DFT results

DFT-r2SCAN run on ThMgAc₂O₆ [P4/mmm, tetragonal] finished: cell volume V (Z = 1) = 156.2 Å³, volume per atom = 15.62 Å³
DFT-HSE06 run on Zn₅Be₂S₇ [R3m, rhombohedral] finished: cell volume (hexagonal axes) = 770.5 Å³, number of formula units Z = 3
DFT (LDA) run on V2CrTa3C6 [P-6] finished: cell volume (12 atoms) = 125.5 Å³, volume per atom = 10.45 Å³
DFT-r2SCAN run on Nb₂Sr₇O₁₂ [R32, rhombohedral] finished: cell volume (hexagonal axes, 63 atoms) = 978.4 Å³
SevenNet-l3i5 (machine-learned potential) run on BiAu₆Sc [P4/mmm, tetragonal] (remark: doubtful: it relaxed to a cell whose proportions differ from the given one's by over 8%) finished: volume of the conventional unit cell (Z = 1) = 157.0 Å³
DFT-r2SCAN run on HfIn₂O₅ [P2₁/c, monoclinic] finished: unit cell volume (Z = 4) = 405.8 Å³, volume per atom = 12.68 Å³
r2SCAN+rVV10 run on Ba3AuI5 [Pnma] finished: unit cell volume = 1425 Å³, number of formula units Z = 4
DFT-r2SCAN run on LaHg2 [P6/mmm] finished: unit-cell volume (Z = 1) = 79.62 Å³
DFT-PBE run on ordered Ge₀.₂₅Si₀.₇₅C [R3m, rhombohedral] finished: cell volume (hexagonal axes, 24 atoms) = 263.9 Å³, volume per atom = 11.00 Å³
MACE-MPA-0 (machine-learned potential) run on GaCuO₂ [P6̄m2, hexagonal] finished: unit-cell volume = 46.26 Å³, number of formula units Z = 1, volume per atom = 11.57 Å³
DFT-PBE run on Co₄MnB₂Si [I4/mcm, tetragonal] finished: cell volume = 310.7 Å³, number of formula units Z = 4, volume per atom = 9.710 Å³
r2SCAN+U run on PuRb₂I₄Br₂ [C2/m, monoclinic] finished: unit cell volume (18 atoms) = 776.7 Å³
DFT-r2SCAN run on Fr8Pd4Bi3Sb [Imm2] finished: volume of the unit cell (32 atoms) = 1439 Å³
r2SCAN+rVV10 run on C₂H₅N₃S₂ [P2₁, monoclinic] finished: volume of the conventional unit cell (48 atoms) = 519.4 Å³
DFT-r2SCAN run on Ga₂RhLa [Cmcm, orthorhombic] finished: cell volume = 321.4 Å³, number of atoms in the cell = 16, volume per atom = 20.09 Å³
DFT-PBEsol run on Li2NbF6 [P-31m] finished: unit cell volume (9 atoms) = 97.16 Å³, volume per atom = 10.80 Å³
DFT-PBE run on PtOsNp [P3m1, trigonal] finished: cell volume V = 220.9 Å³, number of formula units Z = 4, volume per atom = 18.41 Å³
r2SCAN+SOC run on In₂SnGeGa₂Te₆ [Amm2, orthorhombic] finished: unit cell volume = 692.8 Å³, number of formula units Z = 2
MACE-MPA-0 (machine-learned potential) run on WZrC₂ [Pmm2, orthorhombic] finished: unit cell volume (4 atoms) = 46.58 Å³
BLYP run on Nb₄N [Pm3̄m, cubic] finished: unit cell volume (Z = 1) = 83.39 Å³
DFT-r2SCAN run on SnHf₂O [Cc, monoclinic] finished: conventional cell volume = 291.1 Å³, number of atoms in the cell = 16, volume per atom = 18.19 Å³
DFT-r2SCAN run on IrScF₆ [R3̄, rhombohedral] finished: cell volume (hexagonal axes, 24 atoms) = 323.3 Å³
DFT-r2SCAN run on ScNaBr₄ [C2/c, monoclinic] finished: unit cell volume (24 atoms) = 777.8 Å³
DFT-PBEsol run on cinnabar-phase HgSe [P3₁21, trigonal] finished: cell volume = 137.9 Å³, number of atoms in the cell = 6
DFT-PBE run on rocksalt TmN finished: unit cell volume = 112.4 Å³, number of formula units Z = 4
DFT-PBE run on Rb₂In₂Te₆O₁₆ [P1̄, triclinic] finished: unit cell volume = 482.0 Å³, number of atoms in the cell = 26
PBE+U run on VCoO₃F₂ [Cmcm, orthorhombic] finished: unit cell volume = 365.1 Å³, number of atoms in the cell = 28
r2SCAN+rVV10 run on full-Heusler SnPd₂Y finished: volume of the unit cell = 303.7 Å³, number of atoms in the cell = 16, volume per atom = 18.98 Å³
DFT-r2SCAN run on Ga₃V₂Si [Fdd2, orthorhombic] finished: volume of the unit cell (48 atoms) = 777.8 Å³, volume per atom = 16.21 Å³
HSEsol run on SnPbGa₁₅Sb₁₅ [Cm, monoclinic] finished: volume of the unit cell (Z = 2) = 1829 Å³
DFT-PBEsol run on CdRbPBr₃Cl₃ [P1, triclinic] finished: unit cell volume = 299.3 Å³, number of atoms in the cell = 9
DFT-r2SCAN run on cubic perovskite SnMgO₃ finished: volume of the conventional unit cell = 63.05 Å³, number of atoms in the cell = 5, volume per atom = 12.61 Å³